When cubic Ru7Al (#225) is calculated with rMS-RPBEl, the unit cell volume is 435.4 Å³, the number of formula units Z is 4 and the volume per atom is 13.61 Å³.
We ran r²SCAN on tetragonal PtPdZn (#107) and found that its unit cell volume (6 atoms) is 86.11 Å³.
We ran GGA-PBEsol on monoclinic ZrNb2IrSi4 (#6) and found that its unit cell volume (Z = 1) is 121.8 Å³.
When orthorhombic Tm3Rh2Ge2 (#57) is calculated with r²SCAN, the unit cell volume (28 atoms) is 549.1 Å³ and the volume per atom is 19.61 Å³.